crystal & symmetry & system & theory & remark & result \\
\hline
BiLi2SbTe4 & P2/m, monoclinic & - & r2SCAN & - & V/N 29.3 Å³ per atom \\
Al4CaO8Sr & Imm2, orthorhombic & temp. 600 K & r2SCAN & - & cubic-to-harmonic force ratio in percent at classical thermal displacements 21; percentage contribution of four-phonon processes to the scattering of heat-carrying phonons 22; off-diagonal contribution to lattice thermal conductivity in percent 36 \\
FeLa2Sn4 & Amm2, orthorhombic & - & r2SCAN & - & N_5d(EF) of La in states/(eV·La atom) 0.47; N_4f(EF) of La in states/(eV·La atom) 0.076; N_3d(EF) of Fe in states/(eV·Fe atom) 0.91; N_5s(EF) of Sn in states/(eV·Sn atom) 0.028; N_5p(EF) of Sn in states/(eV·Sn atom) 0.22 \\
NaCa2ReO6 & P21/c & - & r2SCAN & - & Vzz at the Na nucleus -0.59 ×10²¹ V/m²; asymmetry parameter η of the Na EFG tensor 0.58; absolute value of the nuclear quadrupole coupling constant of sodium 1.49 MHz; highest Na NQR frequency 0.787 MHz; Vzz at the Ca nucleus -2.69 ×10²¹ V/m²; asymmetry parameter η of the Ca EFG tensor 0.92 \\
N2SiSr & P21/c, monoclinic & substitutional lithium on the strontium site & DD-RSH-CAM & further charges may be stable & charge-state transition level (0/−1) referenced to the VBM 0.74 eV; charge-state transition level (0/−1) under the CBM 4.10 eV \\
F3HgIn3 & P21/m, monoclinic & - & r2SCAN+rVV10 & - & real dielectric function ε1(633 nm) 7.7; imaginary part of the dielectric constant at a wavelength of 633 nm 8.8 \\
CaRhSn2 & - & slab cut parallel to the (001) plane, with a thickness of about 15 Å & PBEsol & - & lattice parameter a 4.320 Å; lattice parameter b 10.79 Å; average nearest-neighbour interatomic distance 2.741 Å; thickness between the outermost atoms 14.02 Å \\
F5GaK2 & C2/m, monoclinic & - & r2SCAN & - & calculated smallest direct band-gap energy Eg,dir 6.91 eV \\
Ba6MgZn5 & Cmmm, orthorhombic & - & r2SCAN & - & (ρλ)_max (worst transport axis) 20.3 ×10⁻¹⁶ Ω m² \\
Br5CoCuRb & C2/c, monoclinic & - & r2SCAN+U+rVV10 & - & distance to the convex hull 45 meV atom⁻¹; mass density 4.24 g/cm3 \\
BiSb2 & P-3m1, trigonal & - & r2SCAN+rVV10 & - & average volume of bismuth atoms by Bader partitioning 33.5 Å^3; average volume of antimony atoms by Bader partitioning 31.8 Å^3 \\
YF3 & P63/mmc & - & r2SCAN with spin–orbit coupling & - & valence-band spin splitting 0.00 meV; k-linear spin-splitting coefficient of the valence band 0.00 eV Å; conduction-electron spin splitting 0.00 meV; spin-splitting parameter α of the conduction band 0.00 eV Å \\